Crystal & Symmetry & System & Method & Calculated band gap [eV] \\
\hline
Ca2NF & I41/amd & - & r²SCAN & 2.22 \\
Ba2CuZrN3 & P21/c & - & r2SCAN+rVV10 & 0.83 \\
In4BP2Sb3 & R3m & - & HISS & 0.00 \\
Ge2As2Te5 & P-3m1 & - & HSE & 0.48 \\
CaRhSe3 & Cmcm & biaxially strained by +2% in the (001) plane & r²SCAN & 0.00 \\
TaPt3 & Pm-3m & +2% biaxial strain in the (110) plane, other dimensions held & LAK & 0.00 \\
Fe4Pt5 & I4/mmm & - & r²SCAN & 0.00 \\
Y4PdS3 & Cmmm & - & r²SCAN & 0.00 \\